Computed values

Ga<sub>4</sub>HgAs<sub>4</sub>Se [No. 160] / DFT-r2SCAN / unit cell volume (hexagonal axes): 716.6 Å³ / number of formula units Z: 3 / volume per atom: 23.89 Å³
AgInS2 [R32] / DFT-PBE / unit cell volume (hexagonal axes): 1128 Å³ / number of formula units Z: 9